| Formula | Symmetry | Theory | Result |
|---|---|---|---|
| VNb2Se6 | P-1, #2 | r²SCAN+rVV10 | EFG tensor eigenvalue Vzz for Nb -6.16 ×10²¹ V/m²; (Vxx − Vyy)/Vzz at the Nb site 0.26; size of the Nb NMR quadrupolar coupling CQ 47.7 MHz; highest pure quadrupole resonance frequency of niobium 7.90 MHz; EFG tensor eigenvalue Vzz for V -2.51 ×10²¹ V/m²; (Vxx − Vyy)/Vzz at the V site 0.76 |
| Ru5V6Ta | Immm, #71 | r2SCAN meta-GGA | EFG tensor eigenvalue Vzz for Ta 3.34 ×10²¹ V/m²; (Vxx − Vyy)/Vzz at the Ta site 0.44; size of the Ta NMR quadrupolar coupling CQ 256 MHz; highest pure quadrupole resonance frequency of tantalum 53.7 MHz |
| IrRuV2 | Immm, #71 | r2SCAN meta-GGA | EFG tensor eigenvalue Vzz for V -0.87 ×10²¹ V/m²; (Vxx − Vyy)/Vzz at the V site 0.07; size of the V NMR quadrupolar coupling CQ 1.09 MHz; highest pure quadrupole resonance frequency of vanadium 0.234 MHz; EFG tensor eigenvalue Vzz for Ru 1.93 ×10²¹ V/m² |
| HfMoSn4 | I4/mcm | r2SCAN meta-GGA | EFG tensor eigenvalue Vzz for Hf -37.2 ×10²¹ V/m²; (Vxx − Vyy)/Vzz at the Hf site 0.00; size of the Hf NMR quadrupolar coupling CQ 3031 MHz; highest pure quadrupole resonance frequency of hafnium 649 MHz; EFG tensor eigenvalue Vzz for Mo -2.77 ×10²¹ V/m²; (Vxx − Vyy)/Vzz at the Mo site 0.00 |
| GaSr4Sb4 | P42/nmc, #137 | r²SCAN+rVV10 | EFG tensor eigenvalue Vzz for Sr -1.83 ×10²¹ V/m²; (Vxx − Vyy)/Vzz at the Sr site 0.37; size of the Sr NMR quadrupolar coupling CQ 13.5 MHz; highest pure quadrupole resonance frequency of strontium 2.23 MHz; EFG tensor eigenvalue Vzz for Ga 0.60 ×10²¹ V/m²; (Vxx − Vyy)/Vzz at the Ga site 0.00 |
| Pt2Pd5Fe | Pbam, #55 | r2SCAN meta-GGA | EFG tensor eigenvalue Vzz for Fe 1.79 ×10²¹ V/m²; (Vxx − Vyy)/Vzz at the Fe site 0.68 |
| AgInB2F8 | P-3, #147 | r2SCAN meta-GGA | EFG tensor eigenvalue Vzz for Ag -2.73 ×10²¹ V/m²; (Vxx − Vyy)/Vzz at the Ag site 0.00; EFG tensor eigenvalue Vzz for In 1.12 ×10²¹ V/m²; (Vxx − Vyy)/Vzz at the In site 0.00; size of the In NMR quadrupolar coupling CQ 20.9 MHz; highest pure quadrupole resonance frequency of indium 3.49 MHz |
| CsOsWO6 | Imma | r2SCAN meta-GGA | EFG tensor eigenvalue Vzz for Cs 0.58 ×10²¹ V/m²; (Vxx − Vyy)/Vzz at the Cs site 0.47; size of the Cs NMR quadrupolar coupling CQ 0.048 MHz; highest pure quadrupole resonance frequency of cesium 0.010 MHz; EFG tensor eigenvalue Vzz for W 12.9 ×10²¹ V/m²; (Vxx − Vyy)/Vzz at the W site 0.76 |
| YMnO4 | I41/amd | r²SCAN+U | EFG tensor eigenvalue Vzz for Y 0.45 ×10²¹ V/m²; (Vxx − Vyy)/Vzz at the Y site 0.00; EFG tensor eigenvalue Vzz for Mn -4.20 ×10²¹ V/m²; (Vxx − Vyy)/Vzz at the Mn site 0.00; size of the Mn NMR quadrupolar coupling CQ 33.5 MHz; highest pure quadrupole resonance frequency of manganese 10.1 MHz |
| BaAu2Ge | I-4m2 | r2SCAN meta-GGA | EFG tensor eigenvalue Vzz for Ba -2.99 ×10²¹ V/m²; (Vxx − Vyy)/Vzz at the Ba site 0.00; size of the Ba NMR quadrupolar coupling CQ 17.1 MHz; highest pure quadrupole resonance frequency of barium 8.53 MHz; (Vxx − Vyy)/Vzz at the Ge site 0.00 |
| YCa3As3 | P213, #198 | r2SCAN meta-GGA | EFG tensor eigenvalue Vzz for Y -0.86 ×10²¹ V/m²; (Vxx − Vyy)/Vzz at the Y site 0.00; EFG tensor eigenvalue Vzz for As 5.95 ×10²¹ V/m²; (Vxx − Vyy)/Vzz at the As site 0.24; size of the As NMR quadrupolar coupling CQ 44.8 MHz; highest pure quadrupole resonance frequency of arsenic 22.6 MHz |
| Zn3Ir2NiLa3 | P-62m, #189 | r2SCAN meta-GGA | EFG tensor eigenvalue Vzz for La 4.29 ×10²¹ V/m²; size of the La NMR quadrupolar coupling CQ 21.4 MHz; highest pure quadrupole resonance frequency of lanthanum 4.42 MHz; EFG tensor eigenvalue Vzz for Ni 1.10 ×10²¹ V/m²; (Vxx − Vyy)/Vzz at the Ni site 0.00 |
| AuCs5P2 | P63/mmc, #194 | r²SCAN+rVV10 | EFG tensor eigenvalue Vzz for P 2.82 ×10²¹ V/m²; (Vxx − Vyy)/Vzz at the P site 0.00 |
| Ga4InZn3Ca2 | P-4m2, #115 | r2SCAN meta-GGA | EFG tensor eigenvalue Vzz for Ca 1.21 ×10²¹ V/m²; (Vxx − Vyy)/Vzz at the Ca site 0.23; size of the Ca NMR quadrupolar coupling CQ 1.19 MHz; highest pure quadrupole resonance frequency of calcium 0.255 MHz; EFG tensor eigenvalue Vzz for In -5.74 ×10²¹ V/m²; (Vxx − Vyy)/Vzz at the In site 0.00 |
| Ta4FePt | P4/mcc | r2SCAN meta-GGA | EFG tensor eigenvalue Vzz for Ta 7.52 ×10²¹ V/m²; (Vxx − Vyy)/Vzz at the Ta site 0.79; size of the Ta NMR quadrupolar coupling CQ 576 MHz; EFG tensor eigenvalue Vzz for Fe 1.14 ×10²¹ V/m²; (Vxx − Vyy)/Vzz at the Fe site 0.00 |
| Ga2BaSi2O8 | P21/c, #14 | r2SCAN meta-GGA | EFG tensor eigenvalue Vzz for Ba 8.53 ×10²¹ V/m²; (Vxx − Vyy)/Vzz at the Ba site 0.57; size of the Ba NMR quadrupolar coupling CQ 48.7 MHz; highest pure quadrupole resonance frequency of barium 25.6 MHz |
| Au4MnHf | C2/m, #12 | r2SCAN meta-GGA | EFG tensor eigenvalue Vzz for Hf 6.09 ×10²¹ V/m²; size of the Hf NMR quadrupolar coupling CQ 496 MHz; highest pure quadrupole resonance frequency of hafnium 106 MHz; EFG tensor eigenvalue Vzz for Mn 0.74 ×10²¹ V/m²; (Vxx − Vyy)/Vzz at the Mn site 0.86 |
| GeVF5 | C2/c, #15 | r²SCAN+U | EFG tensor eigenvalue Vzz for Ge -14.4 ×10²¹ V/m²; (Vxx − Vyy)/Vzz at the Ge site 0.14; size of the Ge NMR quadrupolar coupling CQ 68.3 MHz; highest pure quadrupole resonance frequency of germanium 11.4 MHz; EFG tensor eigenvalue Vzz for V -6.73 ×10²¹ V/m²; (Vxx − Vyy)/Vzz at the V site 0.90 |
| ikaite (CaCO3·6H2O) | - | r²SCAN+rVV10 | EFG tensor eigenvalue Vzz for Ca 2.39 ×10²¹ V/m²; (Vxx − Vyy)/Vzz at the Ca site 0.10; size of the Ca NMR quadrupolar coupling CQ 2.35 MHz; highest pure quadrupole resonance frequency of calcium 0.504 MHz; EFG tensor eigenvalue Vzz for C 3.00 ×10²¹ V/m²; (Vxx − Vyy)/Vzz at the C site 0.05 |
| InPd3Sr2Sb4 | P-4m2, #115 | r²SCAN+rVV10 | EFG tensor eigenvalue Vzz for Sr 2.59 ×10²¹ V/m²; (Vxx − Vyy)/Vzz at the Sr site 0.43; size of the Sr NMR quadrupolar coupling CQ 19.1 MHz; highest pure quadrupole resonance frequency of strontium 3.13 MHz; EFG tensor eigenvalue Vzz for In -5.15 ×10²¹ V/m²; (Vxx − Vyy)/Vzz at the In site 0.00 |
| Ce5Ta2O12 | C2/m | r²SCAN+U | EFG tensor eigenvalue Vzz for Ta -22.4 ×10²¹ V/m²; (Vxx − Vyy)/Vzz at the Ta site 0.36; size of the Ta NMR quadrupolar coupling CQ 1715 MHz; highest pure quadrupole resonance frequency of tantalum 363 MHz |
| LaNb6Sn5 | R-3m | r2SCAN meta-GGA | EFG tensor eigenvalue Vzz for La -4.26 ×10²¹ V/m²; (Vxx − Vyy)/Vzz at the La site 0.00; size of the La NMR quadrupolar coupling CQ 21.2 MHz; highest pure quadrupole resonance frequency of lanthanum 4.55 MHz |
| Sn2Ga4Sr | C2/c, #15 | r2SCAN meta-GGA | EFG tensor eigenvalue Vzz for Sr -2.90 ×10²¹ V/m²; (Vxx − Vyy)/Vzz at the Sr site 0.36; size of the Sr NMR quadrupolar coupling CQ 21.4 MHz; highest pure quadrupole resonance frequency of strontium 3.52 MHz; EFG tensor eigenvalue Vzz for Sn -17.3 ×10²¹ V/m²; (Vxx − Vyy)/Vzz at the Sn site 0.19 |
| Cu2GeTeS2 | Imm2 | r2SCAN meta-GGA | EFG tensor eigenvalue Vzz for Cu 4.14 ×10²¹ V/m²; (Vxx − Vyy)/Vzz at the Cu site 0.13; size of the Cu NMR quadrupolar coupling CQ 22.0 MHz; highest pure quadrupole resonance frequency of copper 11.0 MHz; EFG tensor eigenvalue Vzz for Ge -4.33 ×10²¹ V/m²; (Vxx − Vyy)/Vzz at the Ge site 0.41 |
| CaAuZnGe2 | I-4m2 | r2SCAN meta-GGA | EFG tensor eigenvalue Vzz for Ca 0.29 ×10²¹ V/m²; (Vxx − Vyy)/Vzz at the Ca site 0.00; size of the Ca NMR quadrupolar coupling CQ 0.288 MHz; highest pure quadrupole resonance frequency of calcium 0.062 MHz; EFG tensor eigenvalue Vzz for Zn -2.92 ×10²¹ V/m²; (Vxx − Vyy)/Vzz at the Zn site 0.00 |
| GaNbFe2 | P4/mmm, #123 | r2SCAN meta-GGA | EFG tensor eigenvalue Vzz for Fe -1.64 ×10²¹ V/m²; (Vxx − Vyy)/Vzz at the Fe site 0.84; EFG tensor eigenvalue Vzz for Nb 0.58 ×10²¹ V/m²; (Vxx − Vyy)/Vzz at the Nb site 0.00; size of the Nb NMR quadrupolar coupling CQ 4.49 MHz; highest pure quadrupole resonance frequency of niobium 0.748 MHz |
| Na2Cu2MnS4 | C2/m | r2SCAN meta-GGA | EFG tensor eigenvalue Vzz for Na -0.37 ×10²¹ V/m²; (Vxx − Vyy)/Vzz at the Na site 0.25; size of the Na NMR quadrupolar coupling CQ 0.928 MHz; highest pure quadrupole resonance frequency of sodium 0.469 MHz; EFG tensor eigenvalue Vzz for Cu -3.69 ×10²¹ V/m²; (Vxx − Vyy)/Vzz at the Cu site 0.79 |
| RbCeCuSe3 | Cmcm | r²SCAN+rVV10 | EFG tensor eigenvalue Vzz for Rb -1.52 ×10²¹ V/m²; (Vxx − Vyy)/Vzz at the Rb site 0.77; size of the Rb NMR quadrupolar coupling CQ 4.89 MHz; highest pure quadrupole resonance frequency of rubidium 2.67 MHz; EFG tensor eigenvalue Vzz for Cu 0.26 ×10²¹ V/m²; (Vxx − Vyy)/Vzz at the Cu site 0.33 |
| NiLaGeSi | Cmcm, #63 | r2SCAN meta-GGA | EFG tensor eigenvalue Vzz for La -4.00 ×10²¹ V/m²; (Vxx − Vyy)/Vzz at the La site 0.67; size of the La NMR quadrupolar coupling CQ 19.9 MHz; highest pure quadrupole resonance frequency of lanthanum 4.07 MHz; EFG tensor eigenvalue Vzz for Ni 1.16 ×10²¹ V/m²; (Vxx − Vyy)/Vzz at the Ni site 0.19 |
| WLu2O6 | C2/c, #15 | r2SCAN meta-GGA | EFG tensor eigenvalue Vzz for W 29.4 ×10²¹ V/m²; (Vxx − Vyy)/Vzz at the W site 0.64 |
| KCsS3 | Cmc21, #36 | r²SCAN+rVV10 | EFG tensor eigenvalue Vzz for Cs 4.08 ×10²¹ V/m²; (Vxx − Vyy)/Vzz at the Cs site 0.82; size of the Cs NMR quadrupolar coupling CQ 0.338 MHz; highest pure quadrupole resonance frequency of cesium 0.067 MHz; EFG tensor eigenvalue Vzz for K -0.55 ×10²¹ V/m²; (Vxx − Vyy)/Vzz at the K site 0.30 |
| OsMgPbO6 | P312, #149 | r2SCAN meta-GGA | EFG tensor eigenvalue Vzz for Pb -3.29 ×10²¹ V/m²; (Vxx − Vyy)/Vzz at the Pb site 0.00; EFG tensor eigenvalue Vzz for Mg 0.08 ×10²¹ V/m²; (Vxx − Vyy)/Vzz at the Mg site 0.00; size of the Mg NMR quadrupolar coupling CQ 0.389 MHz |